Simulation summary

Within r²SCAN + SOC, electron carriers in ordered Ge0.4375Si0.5625 (space group Pm) (remark: The undoped crystal's own electrons and holes change the coefficient by 10 μV/K or more up to 10¹⁸ per cm³ at 600 K and up to 10¹⁹ at 900 K, and the second set's often at heavier doping and lower temperature too. Those values hang on the gap, and on giving electrons and holes the same relaxation time. r2SCAN usually makes a gap too narrow. HSE06 gives these bands a gap of 0.95 eV) is found to have a Seebeck coefficient at 900 K and a carrier concentration of 1e+18 cm⁻³ of -140 μV/K, a Seebeck coefficient at 900 K and a carrier concentration of 1e+19 cm⁻³ of -412 μV/K, a Seebeck coefficient at 900 K and a carrier concentration of 1e+20 cm⁻³ of -255 μV/K and a Seebeck coefficient at 900 K and a carrier concentration of 1e+21 cm⁻³ of -106 μV/K.